With r2SCAN, we obtain for orthorhombic CuMnAsS4 in Imma (evaluated at temperature T = 300 K) (remark: metallic, and in good metals electrons carry most of the heat; the lattice part leaves out scattering by electrons, so may be too high) a phononic part of the thermal conductivity of 3.3 W/mK, a kL (no isotope scattering) of 3.3 W/mK, a κph with boundary scattering for 100 nm grains of 2.2 W/mK, a thermal diffusivity due to phonons of 1.5 mm²/s, a volumetric specific heat at constant volume of 2.10 MJ/(m³ K) and a mode-heat-capacity-weighted average anharmonic linewidth as a percentage of frequency of 3.9.